Simulation summary

| crystal | symmetry | functional | remark | result |
|---|---|---|---|---|
| Ga2Si5N8 | Pm | r²SCAN | - | conventional cell volume 156.4 Å³; number of atoms in the cell 15; volume per atom 10.43 Å³ |
| tetragonal Ba8Bi5Te | I-4, tetragonal | r2SCAN+rVV10 | - | volume of the unit cell 1181 Å³; number of atoms in the cell 28 |
| orthorhombic ScZr5Rh6 | Cmmm, orthorhombic | r²SCAN | - | volume of the unit cell (24 atoms) 420.3 Å³; volume per atom 17.51 Å³ |
| monoclinic Cd3Sn3BiAs2Sb3 | Cm, monoclinic | rev-vdW-DF2 | - | conventional cell volume 829.9 Å³; number of atoms in the cell 24 |
| triclinic Au2WSiTe5 | P-1, triclinic | r2SCAN+rVV10 | - | unit cell volume 1007 Å³; number of formula units Z 4 |
| tetragonal LiPb2LaTi4O12 | I4/mmm, tetragonal | SevenNet-l3i5 (machine-learned potential) | - | unit cell volume (40 atoms) 486.4 Å³ |
| rhombohedral SrAg2Zn | R3m, rhombohedral | MACE-MPA-0 (machine-learned potential) | - | unit cell volume (hexagonal axes) 300.3 Å³; number of formula units Z 3; volume per atom 25.02 Å³ |
| ZrAuGa | F-43m | GGA-PBEsol | - | volume of the conventional unit cell 241.1 Å³; number of formula units Z 4 |
| Ti4CuAl3 | P3m1 | EAM (force field) | - | cell volume V (Z = 1) 135.3 Å³; volume per atom 16.91 Å³ |
| tetragonal CaPbHf2O6 | P4/mmm, tetragonal | MACE-MPA-0 (machine-learned potential) | - | volume of the unit cell 140.7 Å³; number of formula units Z 1 |
| cubic Au | Im-3m, cubic | CHGNet 0.3.0 (machine-learned potential) | - | cell volume V 36.37 Å³; number of atoms in the cell 2; volume per atom 18.18 Å³ |
| hexagonal ordered Mg0.5Zn0.5 | P63/mmc, hexagonal | CHGNet 0.3.0 (machine-learned potential) | - | unit-cell volume (12 atoms) 219.4 Å³ |
| tetragonal NiPdAu2Sn8 | I4/mmm, tetragonal | HSE | - | unit cell volume (Z = 2) 558.3 Å³ |
| trigonal CaI2 | P-3m1, trigonal | HSEsol | - | unit cell volume (Z = 1) 123.3 Å³; volume per atom 41.10 Å³ |
| monoclinic Zr2Zn2Ga | C2/m, monoclinic | r²SCAN | - | volume of the conventional unit cell 357.8 Å³; number of formula units Z 4; volume per atom 17.89 Å³ |
| monoclinic Sc4TiO8 | C2/m, monoclinic | r²SCAN | - | unit cell volume 316.3 Å³; number of atoms in the cell 26; volume per atom 12.17 Å³ |
| orthorhombic HfVSiGe | Pmm2, orthorhombic | GGA-PBE | - | volume of the conventional unit cell (8 atoms) 131.3 Å³ |
| tetragonal AuF | I4/mmm, tetragonal | r2SCAN+rVV10 | - | unit cell volume 123.3 Å³; number of formula units Z 4 |
| D022-MgAl3 | - | PET-OMat-S (machine-learned potential) | - | unit cell volume 142.2 Å³; number of atoms in the cell 8 |
| tetragonal BeZnSe2 | P-4m2, tetragonal | MACE-MPA-0 (machine-learned potential) | - | conventional cell volume (4 atoms) 81.85 Å³; volume per atom 20.46 Å³ |
| monoclinic MoCr5 | C2/m, monoclinic | GGA-PBEsol | - | unit cell volume (Z = 2) 142.9 Å³ |
| MgV2S6 | C2/m | PET-OMAD-S (machine-learned potential) | - | unit-cell volume (Z = 2) 402.4 Å³ |
| tetragonal DySc4 | I4/mmm, tetragonal | HSE | doubtful | cell volume (10 atoms) 271.2 Å³ |
| monoclinic CaPb2WO6 | C2/m, monoclinic | HSE | - | volume of the unit cell 284.8 Å³; number of formula units Z 2 |